| crystal | symmetry | method | result |
|---|---|---|---|
| ScTaN$_{2}$ (scandium tantalum nitride) | P6$_{3}$/mmc | r2SCAN | minimum scandium–nitrogen bond distance d$_{min}$ 2.20 Å; minimum tantalum–nitrogen bond distance d$_{min}$ 2.21 Å |
| intermetallic Fe$_{8}$Co$_{2}$Ni | C2/m | r2SCAN | minimum iron–cobalt bond distance d$_{min}$ 2.44 Å; closest Fe–Fe contact distance 2.47 Å; minimum iron–nickel bond distance d$_{min}$ 2.47 Å |
| intermetallic TaMnIrPt | Pmmm | r2SCAN | minimum manganese–platinum bond distance d$_{min}$ 2.72 Å; minimum tantalum–iridium bond distance d$_{min}$ 2.72 Å |
| Zr$_{3}$SnN$_{2}$ (zirconium tin nitride) | P6$_{3}$/mmc | r2SCAN | minimum zirconium–nitrogen bond distance d$_{min}$ 2.28 Å; minimum zirconium–tin bond distance d$_{min}$ 3.07 Å |